Task: estimate the LDA result for Li6PO5Br (space group F-43m).
Answer: cell volume V 537.1 Å³, number of formula units Z 4 and volume per atom 10.33 Å³

Q: What does PET-MAD-S 1.6 (machine-learned potential) give for ScGa2B3N6 (space group Cm)?
A: The cell volume V is 214.9 Å³ and the number of formula units Z is 2.